Pt2NiSi4 [R-3m] by r2SCAN meta-GGA → conventional cell volume (hexagonal axes, Z = 3) 312.9 Å³
tetragonal Ca8AgAu3 [P422, #89] by N12 → cell volume V 352.3 Å³, number of atoms in the cell 12, volume per atom 29.36 Å³
tetragonal Mn6SiSnC2 [P4/mmm, #123] by DFT (PBEsol) → volume of the unit cell 108.4 Å³, number of atoms in the cell 10
tetragonal AlGaSe5 [I-4, #82] by PBEsol+D3(BJ) → volume of the unit cell 309.5 Å³, number of formula units Z 2
rhombohedral InGa4NAs4 [R3m, #160] by r2SCAN meta-GGA → cell volume (hexagonal axes) 636.0 Å³, number of formula units Z 3
orthorhombic TaNbPd3 [Cmcm, #63] by r2SCAN meta-GGA → cell volume 317.6 Å³, number of atoms in the cell 20
tetragonal TlLaCu2O4 [P4/mmm, #123] by r2SCAN+rVV10 → conventional cell volume 114.0 Å³, number of formula units Z 1, volume per atom 14.25 Å³
SrNi3Si2 [P6/mmm] by optB88-vdW → cell volume (6 atoms) 90.93 Å³
tetragonal Na2LiSbSe4 [I-4, #82] by DFT (PBEsol) (remark: doubtful: it relaxed to a cell whose proportions differ from the given one's by over 8%) → volume of the conventional unit cell 425.3 Å³, number of formula units Z 2, volume per atom 26.58 Å³
Sr2YbNbO6 [P21/c] by PBE0 → unit cell volume 275.6 Å³, number of atoms in the cell 20
monoclinic K3Na3BiSb [Cm, #8] by PET-OMat-S (machine-learned potential) → conventional cell volume 1206 Å³, number of formula units Z 4
monoclinic Ta4Se9S3 [Pm, #6] by r2SCAN+D3(BJ) → unit cell volume 332.5 Å³, number of formula units Z 1
orthorhombic CuAgIn [Ima2, #46] by r2SCAN meta-GGA → unit-cell volume 206.3 Å³, number of atoms in the cell 12
L21 FeCo2Ga by PET-OMat-S (machine-learned potential) → unit-cell volume 187.2 Å³, number of formula units Z 4, volume per atom 11.70 Å³
orthorhombic Cd2LaPt [Cmcm, #63] by DFT (PBEsol) → conventional cell volume (16 atoms) 360.6 Å³
chalcopyrite CuFeS2 by rVV10 → unit cell volume 291.2 Å³, number of formula units Z 4, volume per atom 18.20 Å³
orthorhombic Ce4Mg5Ge6 [Cmc21, #36] by r2SCAN meta-GGA → volume of the unit cell 1442 Å³, number of atoms in the cell 60, volume per atom 24.03 Å³
trigonal Cd2Zn6S5Se3 [P3m1, #156] by PET-OMat-S (machine-learned potential) → conventional cell volume (16 atoms) 365.9 Å³
rhombohedral Sc4SeS2 [R-3m, #166] by r2SCAN meta-GGA → volume of the unit cell (hexagonal axes, 21 atoms) 415.8 Å³
rhombohedral YGaN2 [R-3m, #166] by r2SCAN-L → cell volume V (hexagonal axes) 143.9 Å³, number of atoms in the cell 12
trigonal LiNb8O11 [P-3m1, #164] by r2SCAN meta-GGA → unit-cell volume (20 atoms) 253.6 Å³
Cu4Ni2SiGeO10 [Cm] by r2SCAN meta-GGA → unit cell volume 412.4 Å³, number of formula units Z 2
monoclinic Ca2Au2MgZn3Ga2 [C2, #5] by PET-MAD-S 1.6 (machine-learned potential) → unit cell volume 401.9 Å³, number of formula units Z 2, volume per atom 20.09 Å³
triclinic Sr8Ca7PdO16 [P-1, #2] by r2SCAN meta-GGA → unit cell volume (Z = 1) 496.0 Å³
orthorhombic ZrTiO4 [Pmma, #51] by DFT (PBEsol) → unit cell volume (12 atoms) 153.3 Å³
WC-type VN by DFT-LDA → conventional cell volume (2 atoms) 16.32 Å³, volume per atom 8.162 Å³
trigonal Zr3SSe5 [P3m1, #156] by GFN1-xTB (tight binding) (remark: doubtful: it relaxed to a cell whose proportions differ from the given one's by over 8%) → cell volume 215.8 Å³, number of formula units Z 1
tetragonal BaSrHf2O6 [P4/mmm, #123] by LAK → cell volume V 144.2 Å³, number of formula units Z 1
Zr3Te2 [I4/mmm] by r2SCAN meta-GGA → conventional cell volume (Z = 2) 265.6 Å³
tetragonal TiOF2 [P4/mmm, #123] by r2SCAN meta-GGA → conventional cell volume (4 atoms) 55.84 Å³
rhombohedral MnGa [R-3m, #166] by r2SCAN meta-GGA → unit cell volume (hexagonal axes, Z = 39) 1136 Å³, volume per atom 14.57 Å³
rhombohedral Hg2STe [R-3m, #166] by PET-OMat-S (machine-learned potential) → unit cell volume (hexagonal axes, 12 atoms) 304.3 Å³